Formula & Symmetry & Method & Result \\
\hline
tantalum aluminum carbide Ta$_3$Al$_3$C$_5$ & P6$_3$/mmc & PBE & unit cell volume 247.4 Å³; number of formula units Z 2 \\
Nb$_2$CSi & R$\bar{3}$m & SevenNet-0 (machine-learned potential) & volume of the conventional unit cell (hexagonal axes, 12 atoms) 171.9 Å³ \\